Computed values

Within PBE, Ba2ZrHfO6 (Fm-3m) is found to have a cell volume of 600.6 Å³ and a number of formula units Z of 4.